Simulation summary

We ran DFT (PBEsol) on CuLuSSe (space group P3m1) and found that its unit-cell volume is 81.24 Å³, its number of atoms in the cell is 4 and its volume per atom is 20.31 Å³.